the bismuth vanadium oxide Bi4V2O11 (P-1) was studied in r2SCAN, where its CV,m at 50 K equals 95 J/(mol K), its CV,m at 100 K equals 184 J/(mol K), its CV,m at 200 K equals 287 J/(mol K), its CV,m at 298 K equals 340 J/(mol K), its CV,m at 600 K equals 396 J/(mol K) and its CV,m at 1000 K equals 413 J/(mol K).
famatinite-type In3GaAs4 (I-42m) was studied in r2SCAN, where its lowest zone-center optical phonon frequency (negative if imaginary) equals 58.45 1/cm, its mean linear thermal expansivity at 300 K equals 5.236 ppm/K, its Grüneisen coefficient at a temperature of 300 K equals 0.655, its isobaric heat capacity at 300 K equals 189.60 J/(mol K) and its entropy at 298.15 K equals 296.08 J/(mol K).
the Ba-Pd-In compound BaPdIn2 (Cmcm) was studied in r2SCAN, where its hull distance equals 0.0 meV atom⁻¹, its E_coh equals 3.42 eV per atom, its DOS at EF equals 0.43 per eV per atom, its unrenormalized Sommerfeld coefficient γ0 equals 4.04 mJ/(mol K²) and its mass per unit volume equals 7.19 g/cm3.
Within r2SCAN, the Ca-Ga-Al compound CaGa4Al2 (Cmcm) is found to have a hull distance of 44 meV atom⁻¹, an E_coh of 3.20 eV per atom, a DOS at EF of 0.30 per eV per atom, an unrenormalized Sommerfeld coefficient γ0 of 4.90 mJ/(mol K²) and a mass per unit volume of 4.46 g/cm3.
Within r2SCAN, TlSc3(BO3)4 (R32) is found to have a phonon entropy at 50 K of 20 J/(mol K), a phonon entropy at 100 K of 74 J/(mol K), a phonon entropy at 200 K of 200 J/(mol K), a phonon entropy at 298 K of 314 J/(mol K), a phonon entropy at 600 K of 576 J/(mol K) and a phonon entropy at 1000 K of 804 J/(mol K).
Within r2SCAN, the Ca-La-Cu compound CaLaCu2 (P6_3/mmc) is found to have a hull distance of 55 meV atom⁻¹, an E_coh of 3.54 eV per atom, a DOS at EF of 0.90 per eV per atom, an unrenormalized Sommerfeld coefficient γ0 of 8.44 mJ/(mol K²) and a mass per unit volume of 5.41 g/cm3.
Within r2SCAN+U, the lithium americium vanadium fluoride LiAmVF6 (P-31c) is found to have a hull distance of 49 meV atom⁻¹, a DOS at EF of 0.38 per eV per atom, an unrenormalized Sommerfeld coefficient γ0 of 8.10 mJ/(mol K²), a mass per unit volume of 5.70 g/cm3 and a formation enthalpy with spin-orbit coupling of -3.457 eV per atom.
In4P2AsSb (P-42m) was studied in PBEsol, where its lowest zone-center optical phonon frequency (negative if imaginary) equals 45.20 1/cm, its mean linear thermal expansivity at 300 K equals 4.371 ppm/K, its Grüneisen coefficient at a temperature of 300 K equals 0.535, its isobaric heat capacity at 300 K equals 187.60 J/(mol K) and its entropy at 298.15 K equals 300.72 J/(mol K).